Computed values

YBiSe3 in P21/m, bismuth on the selenium site (Bi_Se), reduced coordinates (0.75, 0.25, -0.02), position 2e | DD-RSH-CAM | transition level (0/+3) above Ev: 0.67 eV | transition level (0/+3) below Ec: 1.38 eV | acceptor level (−1/0) above Ev: 0.85 eV | acceptor level (−1/0) below Ec: 1.20 eV